DFT results

Task: estimate the r2SCAN result for Ga impurity at the In site of the TiN(001)/InP(001) heterointerface (1.43 x 10^14 cm^-2) (remark: the Fermi level reaches a band edge; an idealized interface; this method failed its lab check on Si and Ge).
Answer: n-type SBH modulation by the interfacial dopant, relative to the undoped contact 0.02 eV

Task: estimate the r2SCAN result for Ti₅Si₃(101̄1)/Si(001) contact with Al dopant atoms on interfacial Si sites (0.56 x 10^14 cm^-2) (remark: another sort of site lies lower; a nearly equal site gives another shift; an idealized interface; this method failed its lab check).
Answer: n-type SBH modulation by the interfacial dopant, relative to the undoped contact 0.12 eV

Task: estimate the HSE06 result for Ge in place of Ga at the interface of Au(001) on GaAs(001) (1.56×10¹⁴ per cm²) (remark: a coarse k-mesh; an idealized interface; the same calculation in r2SCAN failed its lab check on Si and Ge).
Answer: n-type SBH modulation by the interfacial dopant, relative to the undoped contact -0.16 eV

Q: What does r2SCAN give for interfacial Zr occupying the Ga site at the Pt(110)/β-Ga₂O₃(100) contact (0.94 x 10^14 cm^-2) (remark: an idealized interface; this method failed its lab check on Si and Ge)?
A: The n-type SBH modulation by the interfacial dopant, relative to the undoped contact is -0.03 eV.